Computed values

SrBiO2Br (Cmcm) (temperature: 300, mass of: Br, mass: 35.5) was studied in Boltzmann equation in r²SCAN, with Br's mass set to 35.5, where its mean lattice thermal conductivity at 300 K by the Boltzmann equation in r2SCAN, with one element's mass changed equals 4.01 W/(m K), its lattice thermal conductivity in its best direction at 300 K by the Boltzmann equation in r2SCAN, with one element's mass changed equals 6.59 W/(m K), its lattice thermal conductivity in its worst direction at 300 K by the Boltzmann equation in r2SCAN, with one element's mass changed equals 1.14 W/(m K), its ratio of the best direction's lattice thermal conductivity to the worst's at 300 K by the Boltzmann equation in r2SCAN, with one element's mass changed equals 5.78, its mean lattice thermal conductivity with one isotope of each element at 300 K by the Boltzmann equation in r2SCAN, with one element's mass changed equals 4.01 W/(m K) and its mean width of the phonons, as a share of their frequency, at 300 K by the Boltzmann equation in r2SCAN, with one element's mass changed equals 2.3 %.
Within Boltzmann equation in r²SCAN, with Sr's mass set to 40, SrSc2S4 (Pnma) (temperature: 300, mass of: Sr, mass: 40.0) is found to have a mean lattice thermal conductivity at 300 K by the Boltzmann equation in r2SCAN, with one element's mass changed of 4.88 W/(m K), a lattice thermal conductivity in its best direction at 300 K by the Boltzmann equation in r2SCAN, with one element's mass changed of 7.75 W/(m K), a lattice thermal conductivity in its worst direction at 300 K by the Boltzmann equation in r2SCAN, with one element's mass changed of 3.27 W/(m K), a ratio of the best direction's lattice thermal conductivity to the worst's at 300 K by the Boltzmann equation in r2SCAN, with one element's mass changed of 2.37, a mean lattice thermal conductivity with one isotope of each element at 300 K by the Boltzmann equation in r2SCAN, with one element's mass changed of 4.92 W/(m K) and a mean width of the phonons, as a share of their frequency, at 300 K by the Boltzmann equation in r2SCAN, with one element's mass changed of 1.1 %.
tetragonal SmOI (P4/nmm, no. 129) (temperature: 300, mass of: I, mass: 210.0) was studied in Boltzmann equation in r²SCAN+rVV10, with I's mass set to 210, where its mean lattice thermal conductivity at 300 K by the Boltzmann equation in r2SCAN, with one element's mass changed equals 4.94 W/(m K), its lattice thermal conductivity in its best direction at 300 K by the Boltzmann equation in r2SCAN, with one element's mass changed equals 7.00 W/(m K), its lattice thermal conductivity in its worst direction at 300 K by the Boltzmann equation in r2SCAN, with one element's mass changed equals 0.82 W/(m K), its ratio of the best direction's lattice thermal conductivity to the worst's at 300 K by the Boltzmann equation in r2SCAN, with one element's mass changed equals 8.53, its mean lattice thermal conductivity with one isotope of each element at 300 K by the Boltzmann equation in r2SCAN, with one element's mass changed equals 4.98 W/(m K) and its mean width of the phonons, as a share of their frequency, at 300 K by the Boltzmann equation in r2SCAN, with one element's mass changed equals 1.4 %.
half-Heusler LiCdAs (F-43m, no. 216) (temperature: 300, grain: 50, mass of: Cd, mass: 65.4) was studied in Boltzmann equation in r²SCAN, with Cd's mass set to 65.4, where its mean lattice thermal conductivity at 300 K by the Boltzmann equation in r2SCAN, with one element's mass changed equals 7.53 W/(m K), its lattice thermal conductivity in its best direction at 300 K by the Boltzmann equation in r2SCAN, with one element's mass changed equals 7.53 W/(m K), its lattice thermal conductivity in its worst direction at 300 K by the Boltzmann equation in r2SCAN, with one element's mass changed equals 7.53 W/(m K), its ratio of the best direction's lattice thermal conductivity to the worst's at 300 K by the Boltzmann equation in r2SCAN, with one element's mass changed equals 1.00, its mean lattice thermal conductivity with one isotope of each element at 300 K by the Boltzmann equation in r2SCAN, with one element's mass changed equals 7.60 W/(m K) and its mean width of the phonons, as a share of their frequency, at 300 K by the Boltzmann equation in r2SCAN, with one element's mass changed equals 2.7 %.